First-principles data

PBE+D3(BJ) run on TaMoS₂Se₂ [P3m1, trigonal] finished: unit cell volume = 115.7 Å³, number of formula units Z = 1, volume per atom = 19.29 Å³
r2SCAN run on BaCr₂Te₄ [P2₁/m, monoclinic] finished: unit cell volume (Z = 4) = 918.7 Å³
r2SCAN run on NaPd₂ [P6₃/mmc, hexagonal] finished: unit cell volume = 213.4 Å³, number of atoms in the cell = 12, volume per atom = 17.78 Å³
MACE-MPA-0 (machine-learned potential) run on MgNiFe4O8 [R3m] finished: unit cell volume (hexagonal axes, Z = 3) = 471.6 Å³, volume per atom = 11.23 Å³
r2SCAN run on Mo₃Fe₄Si₄ [Immm, orthorhombic] finished: unit cell volume (Z = 2) = 288.0 Å³
EAM (force field) run on Ti₂WMoCo₈ [P3m1, trigonal] finished: unit cell volume = 155.7 Å³, number of atoms in the cell = 12, volume per atom = 12.98 Å³
PBEsol run on Nb2PbC [P63/mmc] finished: unit cell volume = 128.9 Å³, number of formula units Z = 2
r2SCAN run on InB₃O₆ [Ibam, orthorhombic] finished: unit cell volume = 369.6 Å³, number of atoms in the cell = 40
LDA run on Pb₅SSe₃Te [R3m, rhombohedral] finished: unit cell volume (hexagonal axes) = 823.6 Å³, number of formula units Z = 3
PET-OMat-S (machine-learned potential) run on half-Heusler TiCoAs [F4̄3m, cubic] finished: unit cell volume = 176.5 Å³, number of formula units Z = 4
r2SCAN run on Ca₄InSn₃ [Pmm2, orthorhombic] finished: unit cell volume (Z = 1) = 244.6 Å³
r2SCAN+rVV10 run on LaCu₄PO [Cmcm, orthorhombic] finished: unit cell volume (28 atoms) = 407.7 Å³, volume per atom = 14.56 Å³
PET-OMat-S (machine-learned potential) run on Cd₂HgBeTe₄ [Cm, monoclinic] finished: unit cell volume (Z = 2) = 521.7 Å³, volume per atom = 32.60 Å³
SevenNet-0 (machine-learned potential) run on WGaS₄ [C2/m, monoclinic] finished: unit cell volume = 485.7 Å³, number of atoms in the cell = 24
r2SCAN run on full-Heusler Ni₂MnSn finished: unit cell volume (Z = 4) = 218.3 Å³, volume per atom = 13.64 Å³
LDA run on Ba4YBiO8 [Cmmm] finished: unit cell volume (28 atoms) = 479.4 Å³
MACE-MPA-0 (machine-learned potential) run on Hf₅Pd₃ [P4/mmm, tetragonal] finished: unit cell volume = 153.8 Å³, number of atoms in the cell = 8, volume per atom = 19.23 Å³
r2SCAN run on Rb₃KCd₂H₈ [P3̄m1, trigonal] finished: unit cell volume (14 atoms) = 289.5 Å³
r2SCAN+rVV10 run on TlPbPSe₄ [Pna2₁, orthorhombic] finished: unit cell volume (Z = 4) = 785.7 Å³
rVV10 run on W2SeTe3 [P3m1] finished: unit cell volume = 302.6 Å³, number of formula units Z = 2
r2SCAN+D3(BJ)-ATM run on bismuth orthoniobate [C2/c, monoclinic] finished: unit cell volume (Z = 4) = 313.6 Å³, volume per atom = 13.07 Å³
mBEEF run on NbPdSi [P6₃/mmc, hexagonal] finished: unit cell volume = 89.16 Å³, number of atoms in the cell = 6, volume per atom = 14.86 Å³
PET-OMat-S (machine-learned potential) run on Hf2V2CN3 [Pmm2] finished: unit cell volume (Z = 1) = 84.34 Å³
r2SCAN run on Mg₃Zn₂Cd₃Te₈ [Pm, monoclinic] finished: unit cell volume = 526.9 Å³, number of atoms in the cell = 16, volume per atom = 32.93 Å³
r2SCAN run on In3Al2Ga2SbAs6 [Cm] finished: unit cell volume = 725.1 Å³, number of atoms in the cell = 28
optB86b-vdW run on CsBi₃Se₅ [Pnma, orthorhombic] finished: unit cell volume (36 atoms) = 1169 Å³, volume per atom = 32.47 Å³
r2SCAN+SOC run on Hg₂SiS₄ [I4̄2m, tetragonal] finished: unit cell volume (Z = 2) = 344.5 Å³
PET-OMAD-S (machine-learned potential) run on HfWAlC [P6̄m2, hexagonal] finished: unit cell volume (8 atoms) = 115.1 Å³
HSE06 run on Co₃Ge₂ [R3̄m, rhombohedral] (remark: doubtful: it relaxed to a cell whose proportions differ from the given one's by over 8%) finished: unit cell volume (hexagonal axes, 30 atoms) = 428.7 Å³
r2SCAN run on Cs2CuPbF6 [Fm-3m] finished: unit cell volume (Z = 4) = 717.7 Å³
HSE06 run on In5Cl3I2 [C2/m] finished: unit cell volume (20 atoms) = 755.9 Å³
PBEsol run on Ni₂CuSn [Fm3̄m, cubic] finished: unit cell volume = 205.0 Å³, number of formula units Z = 4